First-principles data

According to HSE06 + spin-orbit coupling, Cd3SSe2 in Cc, #9 has an intrinsic electrical conductivity divided by the relaxation time at 900 K of 0.00025 ×10¹⁸ per Ω m s.